Computed values

Sr2Pd6SnP [R-3m] was studied in r2SCAN meta-GGA, where its reflectivity (450 nm) equals 47 %, its reflectivity (550 nm) equals 52 %, its reflectivity (633 nm) equals 53 % and its reflectivity (650 nm) equals 52 %.